DFT results

| compound | symmetry | system | method | result |
|---|---|---|---|---|
| Au8Cr | I4/mmm | (110) surface plane, t_film = 12.2 Å | r²SCAN+rVV10 | net moment 0.49 μB per atom |
| RuAlSr2O6 | R-3m | - | DFT (r2SCAN) | mean spins with what they induce (Ru) 2.78 μB |
| Pt3Cu5 | Cmmm | - | DFT (r2SCAN) | states at Fermi level with spin-orbit coupling 0.48 per eV per atom; cohesive energy with spin-orbit coupling 4.51 eV/atom |
| Al5NP4 | I-4 | neutral N antisite on the P site, 30-atom host supercell | GW (G0W0@r²SCAN) | calculated widest gap near the Fermi level 2.344 eV; calculated gap between filled and empty levels 2.344 eV |